Mn2PdPtNi4 [Pmm2]
functional: PBEsol
volume of the unit cell: 96.31 Å³
number of formula units Z: 1
volume per atom: 12.04 Å³

orthorhombic BaSrAu4 [Immm]
functional: MACE-MPA-0 (machine-learned potential)
volume of the conventional unit cell: 337.3 Å³
number of formula units Z: 2